## zinc-blende ZnSe (space group F-43m), vacancy of Zn next to a vacancy of Zn
HSE06 results
remark: v_Zn–v_Zn can rearrange into a lower defect
complex binding energy for Fermi energy at mid-gap (positive if bound): -0.37 eV
complex binding energy for Fermi energy at the conduction band edge (positive if bound): -1.75 eV

## Zr₃IBr₇ (space group P3m1, no. 156)
r2SCAN+rVV10 results
m_h* (ab plane): 35 mₑ
c-axis hole effective mass: 8.5 mₑ

## AgIr₄S₈ (space group C2/m, no. 12)
r2SCAN results
(ρλ)_max (worst transport axis): 122 ×10⁻¹⁶ Ω m²

## C₂₄H₁₈BrCo₂KO₈ (space group P1̄, no. 2)
r2SCAN+rVV10 results
electric field gradient (EFG) V_zz at potassium nuclei: -2.05 ×10²¹ V/m²
electric field gradient asymmetry η at the potassium nucleus: 0.86
magnitude of the K quadrupole coupling constant: 2.98 MHz
highest-frequency K NQR line: 1.67 MHz
electric field gradient (EFG) V_zz at cobalt nuclei: 15.2 ×10²¹ V/m²
electric field gradient asymmetry η at the cobalt nucleus: 0.12

## rhombohedral BiAlO₃ (112̄0) with a cubic Rb₃AuO (110) overlayer
r2SCAN+rVV10 with HSE06 band edges results
valence band lineup (film measured from the substrate): 1.57 eV

## La2YCu2Ga2 (space group R-3m)
r2SCAN results
ε′(633 nm): -8.3
imaginary part of the dielectric constant at a wavelength of 633 nm: 21

## rock-salt barium oxide, under biaxial strain of +1% in the (110) plane
rigid-ion Morse (force field) results
elastic strain energy: 1.294 meV per atom
mean in-plane normal stress in the tension-positive convention: 0.989 GPa

## Co₃Al (space group Fm3̄m, no. 225)
r2SCAN results
absorption cross section per particle volume (C_abs/V) for a small sphere immersed in water, 400 to 700 nm: 21 μm²/μm³
absorption cross section per particle volume (C_abs/V) for a small sphere immersed in water, 700 to 1350 nm: 4.3 μm²/μm³

## GaAl₂P₃ (space group Cc, no. 9), ε_[100] = +1%, uniaxial
r2SCAN results
directionally averaged hole effective mass (harmonic mean): 0.332 mₑ
elastic strain energy: 0.880 meV per atom
tension-positive uniaxial stress: 1.412 GPa

## LaTaO₃(TeO₃) (space group P1̄, no. 2)
r2SCAN results
cell volume per atom: 14 Å^3/atom

## Zn₂Ta₂O₇ (space group C2/m, no. 12), holes
r2SCAN with spin–orbit coupling results
maximum power factor per unit relaxation time (PF/τ) at 300 K: 14 ×10¹⁰ W/(m K² s)
maximum power factor per unit relaxation time (PF/τ) at 600 K: 28 ×10¹⁰ W/(m K² s)
maximum power factor per unit relaxation time (PF/τ) at 900 K: 35 ×10¹⁰ W/(m K² s)

## V₄CrMn₅ (space group P4/mmm, no. 123)
r2SCAN results
magnetization M: 0.2 Bohr magnetons per atom